Within DFT-r2SCAN, an yttrium dopant on a zirconium site next to a lanthanum dopant on a zirconium site in monoclinic zirconia is found to have a metastable E(-/0) - E_VBM of 0.27 eV and a metastable E(2-/-) - E_VBM of 0.39 eV.
Within DFT-HSE06, a lanthanum dopant on a zirconium site next to a gallium dopant on a hafnium site in ordered Hf0.5Zr0.5O2 (space group Pc, No. 7) (an ordered alloy) is found to have a metastable E(2-/-) - E_VBM of 1.22 eV, a metastable E_CBM - E(2-/-) of 4.36 eV, a metastable E(3-/2-) - E_VBM of 5.55 eV and a metastable E_CBM - E(3-/2-) of 0.04 eV.
An oxygen vacancy defect next to a carbon dopant on an oxygen site in m-hafnium oxide was studied in DFT-r2SCAN (remark: C_O–v_O(+8) may not be converged), where its metastable E(7+/8+) - E_VBM equals 1.15 eV.